Simulation summary

Within DFT-PBEsol, rock-salt TaC (Fm3̄m) is found to have a volume of the unit cell of 87.52 Å³, a number of atoms in the cell of 8 and a volume per atom of 10.94 Å³.

Within DFT (r2SCAN), VCrP₂ (P6̄m2) is found to have a volume of the unit cell of 51.28 Å³ and a number of atoms in the cell of 4.

Ba5Pa3Te12 (P-62m) was studied in DFT (r2SCAN), where its volume of the unit cell (20 atoms) equals 802.8 Å³ and its volume per atom equals 40.14 Å³.

In₅P₂Sb₃ (I4̄m2) was studied in MACE-MPA-0 (machine-learned potential), where its volume of the unit cell equals 640.9 Å³ and its number of formula units Z equals 2.

Within r²SCAN+rVV10, Bi₂Br₃Cl₃ (P3̄) is found to have a volume of the unit cell of 472.3 Å³, a number of formula units Z of 2 and a volume per atom of 29.52 Å³.

Within DFT-PBEsol, Sc₄GeO₈ (C2/m) is found to have a volume of the unit cell (Z = 2) of 307.8 Å³.

NaCa₃GeSe₃ (P4̄2m) was studied in DFT (r2SCAN), where its volume of the unit cell (Z = 4) equals 830.1 Å³.

Within MACE-MPA-0 (machine-learned potential), Y₂HfN₃ (I4/mmm) is found to have a volume of the unit cell of 163.8 Å³ and a number of atoms in the cell of 12.

PtNiCuAl₃ (P4mm) was studied in DFT (LDA), where its volume of the unit cell equals 76.27 Å³ and its number of formula units Z equals 1.

Within rigid-ion Morse (force field), SiGeO₄ (I4̄m2) is found to have a volume of the unit cell of 114.9 Å³ and a number of formula units Z of 2.

Pb₃GeTe₁₂ (I4/mmm) was studied in SG4, where its volume of the unit cell (32 atoms) equals 989.6 Å³.

Within PET-OMat-S (machine-learned potential), AuAg₂In (P6̄m2) is found to have a volume of the unit cell (Z = 1) of 77.65 Å³.

Within DFT (LDA), Re₂C (P6₃/mmc) is found to have a volume of the unit cell (Z = 2) of 67.38 Å³ and a volume per atom of 11.23 Å³.

La2MgAl3 (R-3m) was studied in DFT (r2SCAN), where its volume of the unit cell (hexagonal axes) equals 423.4 Å³, its number of atoms in the cell equals 18 and its volume per atom equals 23.52 Å³.

Within DFT (r2SCAN), SrPd₃H₂ (R3̄m) is found to have a volume of the unit cell (hexagonal axes, Z = 3) of 255.8 Å³.

Within DFT (r2SCAN), Y₂Os₂Rh₃B₄ (Fmmm) is found to have a volume of the unit cell of 605.4 Å³ and a number of formula units Z of 4.

Rb₂GeF₄Br₂ (I4/mmm) was studied in DFT (r2SCAN), where its volume of the unit cell equals 449.8 Å³ and its number of atoms in the cell equals 18.

SiO₂ (C2/m) was studied in r²SCAN+rVV10, where its volume of the unit cell (120 atoms) equals 1858 Å³.

ZrSiO₄ (P2) was studied in DFT (r2SCAN), where its volume of the unit cell (Z = 3) equals 303.0 Å³.

Within PET-OMat-S+D3(BJ) (machine-learned potential), KNa₂P (Fm3̄m) is found to have a volume of the unit cell of 354.3 Å³ and a number of formula units Z of 4.

Within PET-MAD-S 1.6 (machine-learned potential), KHO (Cmc2₁) is found to have a volume of the unit cell (Z = 4) of 163.4 Å³.

Within DFT (r2SCAN), Th₂OsSi₃ (Imm2) is found to have a volume of the unit cell of 248.5 Å³ and a number of formula units Z of 2.

Within r²SCAN+D4, C4H2S4 (P1) is found to have a volume of the unit cell of 155.8 Å³, a number of formula units Z of 1 and a volume per atom of 15.58 Å³.

Within DFT (LDA), CoAgCu₂ (P4/mmm) is found to have a volume of the unit cell of 47.99 Å³ and a number of formula units Z of 1.

Ti₃Nb₃C₂N₄ (P3m1) was studied in DFT (LDA), where its volume of the unit cell equals 119.3 Å³, its number of atoms in the cell equals 12 and its volume per atom equals 9.941 Å³.

Within r²SCAN+rVV10, HgZn₂Te₃ (Cc) is found to have a volume of the unit cell of 722.2 Å³ and a number of atoms in the cell of 24.

MgHg₂Cd₂Te₅ (R3m) was studied in r²SCAN+rVV10, where its volume of the unit cell (hexagonal axes) equals 1032 Å³ and its number of atoms in the cell equals 30.

Within hybrid DFT (HSE06), CsRbS (R3̄m) is found to have a volume of the unit cell (hexagonal axes) of 763.9 Å³, a number of formula units Z of 6 and a volume per atom of 42.44 Å³.

Within OFR2, LaCo₃Al₂ (P6/mmm) (remark: doubtful) is found to have a volume of the unit cell of 90.40 Å³, a number of formula units Z of 1 and a volume per atom of 15.07 Å³.

Within DFT (r2SCAN), BaCaPtAs₂ (P2₁) is found to have a volume of the unit cell of 525.4 Å³ and a number of formula units Z of 4.

Within PET-OMat-S (machine-learned potential), ThCu₂H₂ (P6/mmm) is found to have a volume of the unit cell (5 atoms) of 60.26 Å³.

Within DFT (r2SCAN), LiCrTcO₄ (Imm2) is found to have a volume of the unit cell (28 atoms) of 290.9 Å³.